formula, symmetry, case, functional, remark, result
NaNCO, R3m, -, PBEsol, -, lowest optical phonon frequency at Γ (imaginary shown as negative) 115.1 1/cm
CuAu-ordered InGaP2, P-4m2, -2% (001) biaxial strain, PBE, doubtful, static k value 14.1